First-principles data

C10H6N8 in P21/c
functional: r2SCAN+rVV10 shifted to the HSE06 gap
E$_{onset}$ (direct absorption, α = 1/μm): 3.06 eV
theoretical E$_{onset}$ − E$_{g}$: 0.27 eV
E$_{onset}$ (direct absorption, α = 10/μm): 4.17 eV
α$_{direct}$ at λ = 589 nm: 0.00 per μm
ideal solar cell efficiency for a 0.5 μm thick absorber with direct absorption only: 4.4 %

Ba2SrPbSe4 in P2/m
functional: r2SCAN+rVV10 shifted to the HSE06 gap
E$_{onset}$ (direct absorption, α = 1/μm): 3.05 eV
theoretical E$_{onset}$ − E$_{g}$: 0.22 eV
E$_{onset}$ (direct absorption, α = 10/μm): 3.48 eV
α$_{direct}$ at λ = 589 nm: 0.00 per μm
ideal solar cell efficiency for a 0.5 μm thick absorber with direct absorption only: 3.9 %

monoclinic KNaCdS$_{2}$ in P2/c, no. 13
functional: MACE-MPA-0 (machine-learned potential)
lowest ω$_{opt}$(Γ) (< 0 if imaginary): -99.65 cm-1

(211)-oriented cubic ZrMo$_{7}$ surface in Im$\bar{3}$m, no. 229
functional: r2SCAN
surface energy: 2.9 J m⁻²